First-principles data

compound & space group & functional & remark & result \\
\hline
MoO3 & P4/nmm & PET-MAD-S 1.6 (machine-learned potential) & - & unit-cell volume 113.7 Å³; number of formula units Z 2; volume per atom 14.21 Å³ \\
La$_2$Pd$_3$ZnSn$_4$ & P$\bar{4}$m2, #115 & r²SCAN & - & volume of the conventional unit cell 227.8 Å³; number of atoms in the cell 10 \\
AgCu$_8$ & I4/mmm, #139 & MACE-MPA-0 (machine-learned potential) & - & volume of the unit cell 229.3 Å³; number of formula units Z 2 \\
Y$_4$As$_3$ & I$\bar{4}$3d, #220 & r2SCAN+D4 & - & unit cell volume (28 atoms) 657.7 Å³ \\
MgAgSn & F$\bar{4}$3m, #216 & PET-OMAD-S (machine-learned potential) & - & unit cell volume 267.6 Å³; number of atoms in the cell 12 \\
Pt$_2$GaB$_2$ & P$\bar{1}$, #2 & r²SCAN & - & unit-cell volume (60 atoms) 723.6 Å³; volume per atom 12.06 Å³ \\
ScZrCdZn & P4mm, #99 & GGA-PBEsol & - & conventional cell volume 77.39 Å³; number of atoms in the cell 4 \\
Y2Fe4SnSi3 & Amm2 & GGA-PBEsol & doubtful: it relaxed to a cell whose proportions differ from the given one's by over 8% & volume of the unit cell 310.9 Å³; number of formula units Z 2 \\
CaAg$_4$O$_3$ & P$\bar{3}$m1, #164 & r²SCAN & - & unit cell volume 1144 Å³; number of formula units Z 10 \\
NbRuIrCo & Pmmm, #47 & GGA-PBEsol & - & unit-cell volume 54.21 Å³; number of atoms in the cell 4; volume per atom 13.55 Å³ \\
HfTa$_2$C & Cmmm, #65 & SG4 & - & unit cell volume (Z = 2) 125.8 Å³ \\
NiAgIn$_4$ & P4/mmm, #123 & DFT-LDA & - & volume of the conventional unit cell 122.5 Å³; number of formula units Z 1; volume per atom 20.42 Å³ \\
ThFe$_8$Ga$_4$ & I4/mmm, #139 & r²SCAN & - & unit cell volume (26 atoms) 371.0 Å³ \\
Cs$_2$AgAlCl$_6$ & P$\bar{3}$m1, #164 & r2SCAN+rVV10 & - & unit-cell volume (10 atoms) 279.6 Å³; volume per atom 27.96 Å³ \\
Mg$_2$SSe & R3m, #160 & GGA-PBEsol & - & volume of the unit cell (hexagonal axes) 291.3 Å³; number of formula units Z 3 \\
Cs$_2$PdF$_6$ & P$\bar{3}$m1, #164 & SevenNet-l3i5 (machine-learned potential) & - & volume of the conventional unit cell (Z = 1) 179.4 Å³ \\
Ni2GaAl & Fm-3m & SOGGA & - & unit cell volume 186.9 Å³; number of formula units Z 4 \\
Fe7C3 & Pnma & r2SCANh & - & conventional cell volume (Z = 4) 370.8 Å³ \\
Y4P3Sb & Cmmm & HSE & - & volume of the unit cell 390.2 Å³; number of formula units Z 2; volume per atom 24.39 Å³ \\
ZnPbS$_2$ & P4/mmm, #123 & GGA-PBE & - & volume of the unit cell (Z = 1) 89.44 Å³ \\
Eu2CrC4 & Ibam & PBE+U & - & unit-cell volume (Z = 4) 451.4 Å³; volume per atom 16.12 Å³ \\
Sc4As3Se & Pm-3m & r²SCAN & - & volume of the conventional unit cell 163.4 Å³; number of formula units Z 1 \\
La$_6$P$_4$TeSe & C2/m, #12 & r2SCAN+SOC & - & cell volume (24 atoms) 695.2 Å³; volume per atom 28.97 Å³ \\
Rb$_6$MnO$_4$ & P6$_3$mc, #186 & PET-OMat-S (machine-learned potential) & not the ground state & cell volume V (22 atoms) 506.5 Å³; volume per atom 23.02 Å³ \\